compound & space group & method & remark & result \\
\hline
monoclinic C$_{16}$H$_{12}$N$_{2}$O$_{5}$Pb & C2/c, No. 15 & r²SCAN+rVV10 & - & unit cell volume (Z = 4) 1518 Å³; volume per atom 10.54 Å³ \\
trigonal Sr$_{2}$CdO$_{3}$ & P$\bar{3}$m1, No. 164 & SevenNet-0 (machine-learned potential) & - & unit cell volume 96.96 Å³; number of atoms in the cell 6 \\
B1 MnO & - & PET-OMat-S (machine-learned potential) & not the ground state & unit cell volume 92.03 Å³; number of formula units Z 4 \\
orthorhombic Pb$_{2}$SnS$_{3}$ & Imm2, No. 44 & DFT-LDA & - & unit cell volume 288.8 Å³; number of formula units Z 2 \\
hexagonal Zr$_{6}$WSb$_{2}$ & P$\bar{6}$2m, No. 189 & r²SCAN+rVV10 & - & unit cell volume 197.4 Å³; number of formula units Z 1 \\
Zn7Ni8SnO16 & R-3m & HSE06 hybrid DFT & - & unit cell volume (hexagonal axes, Z = 3) 942.7 Å³; volume per atom 9.820 Å³ \\
rhombohedral CsBiSTe & R3m, No. 160 & DFT-LDA & - & unit cell volume (hexagonal axes, Z = 3) 403.7 Å³ \\
Sn4MgS5 & R-3m & MACE-MPA-0 (machine-learned potential) & - & unit cell volume (hexagonal axes, 30 atoms) 712.6 Å³ \\
Mo$_2$TiWS$_8$ & #44 & r²SCAN+D3(BJ) & - & unit cell volume (24 atoms) 434.3 Å³ \\
CrCo5Cu2 & I4/mmm & BEEF-vdW & doubtful & unit cell volume 182.1 Å³; number of atoms in the cell 16 \\
monoclinic Ge$_{3}$HfSi$_{2}$N$_{8}$ & C2, No. 5 & PET-MAD-S 1.6+D3(BJ) (machine-learned potential) & - & unit cell volume (28 atoms) 309.2 Å³ \\
monoclinic Cu$_{2}$CdSiS$_{3}$Te & Cm, No. 8 & r2SCAN meta-GGA & - & unit cell volume 337.9 Å³; number of atoms in the cell 16 \\
tetragonal BiGaN$_{2}$ & P4/mmm, No. 123 & WC & - & unit cell volume 54.53 Å³; number of atoms in the cell 4 \\
Hg3ZnTe4 & R3m & DFT (PBEsol) & - & unit cell volume (hexagonal axes) 790.0 Å³; number of formula units Z 3 \\
hexagonal Y$_{2}$Mg$_{6}$Zr & P6/mmm, No. 191 & r2SCAN meta-GGA & - & unit cell volume 223.6 Å³; number of atoms in the cell 9 \\
orthorhombic ZrGe & Pnma, No. 62 & r2SCAN meta-GGA & - & unit cell volume 150.4 Å³; number of atoms in the cell 8 \\